DFT results

When tetragonal Al4AsP2Sb (P-4m2, #115) is calculated with r²SCAN (remark: doubtful), the directionally averaged hole effective mass (harmonic mean) is 0.370 mₑ.

We ran r²SCAN on monoclinic NbO16Ta3Y4 (C2, #5) and found that its directionally averaged hole effective mass (harmonic mean) is 1.862 mₑ.